At the r2SCAN+rVV10 level, Ti13.4Zr9.9Y7.4Lu4.6O64.7 glass (remark: a learned potential made the glass) shows an optical dielectric constant of 4.72 and a static dielectric constant of 23.3.